| Crystal | Symmetry | Functional | Remark | Result |
|---|---|---|---|---|
| orthorhombic TiIr2 | Cmmm | TM | - | unit cell volume (Z = 4) 172.8 Å³; volume per atom 14.40 Å³ |
| monoclinic CmSeBr | P2_1/c | r2SCAN+rVV10 | - | cell volume V (12 atoms) 352.4 Å³ |
| hexagonal Hf4AlN3 | P6_3/mmc | PBE | - | volume of the unit cell 219.6 Å³; number of atoms in the cell 16 |
| 3R-MoSe2 | - | GFN1-xTB (tight binding) | doubtful: it relaxed to a cell whose proportions differ from the given one's by over 8% | volume of the conventional unit cell (hexagonal axes) 181.6 Å³; number of atoms in the cell 9 |